DFT results

* CaO₁₂S₃Zr in R3c: r2SCAN bulk elastic modulus 72 GPa
* CaPd₂F₈ (calcium palladium fluoride) in C2/m: r2SCAN bulk elastic modulus 47 GPa
* Li₃Al₃Sb₄ (lithium aluminum antimonide) in P4̄2m: r2SCAN+rVV10 bulk elastic modulus 47 GPa
* intermetallic LiNi₂ in Pnma, on the lattice of MgNi2: MACE-MPA-0 (machine-learned potential) bulk elastic modulus 47 GPa
* intermetallic Cu₂AgZn in Pm: r2SCAN bulk elastic modulus 130 GPa
* AsCa₂NZn in P2₁/m: PBEsol bulk elastic modulus 64 GPa
* intermetallic Sc₈PdAg₂ in C2/m: r2SCAN bulk elastic modulus 74 GPa
* intermetallic Zr₄CuGa in P4/mcc: PBEsol bulk elastic modulus 115 GPa
* SrFe₄O₇ (strontium iron oxide) in P3̄1c: r2SCAN+U bulk elastic modulus 129 GPa
* C₃OS₄Sc₈ in R3̄m: r2SCAN bulk elastic modulus 134 GPa
* Tl₄V₂O₇ (thallium pyrovanadate) in P3̄m1: r2SCAN bulk elastic modulus 37 GPa
* ZrTi2Mn in Immm: r2SCAN bulk elastic modulus 132 GPa